First-principles data

Calculations on HfNb2N3 (P-6m2) with r2SCAN meta-GGA yield a unit cell volume (12 atoms) of 131.4 Å³ and a volume per atom of 10.95 Å³. Calculations on cubic Sr2Si (Fm-3m) with DFT (PBE) yield a unit cell volume (12 atoms) of 446.4 Å³. With MACE-MPA-0 (machine-learned potential), we obtain for ZnCo3C (Pm-3m) a cell volume (5 atoms) of 52.09 Å³. With PET-OMat-S (machine-learned potential), we obtain for Pd2Cu13 (P-1) a cell volume V (15 atoms) of 185.0 Å³. Calculations on Li2MnNpCl8 (P2/m) with r2SCAN+U yield a volume of the conventional unit cell (12 atoms) of 291.1 Å³. Calculations on Ag2CrO2 (P-3m1) with r2SCAN meta-GGA yield a unit cell volume of 65.12 Å³ and a number of formula units Z of 1. With HSE06 hybrid DFT, we obtain for Ga2PSb (Pmc2_1) a conventional cell volume (8 atoms) of 194.7 Å³. With DFT (PBEsol), we obtain for AuBiMo2O6 (Pmm2) a unit cell volume (Z = 1) of 128.8 Å³.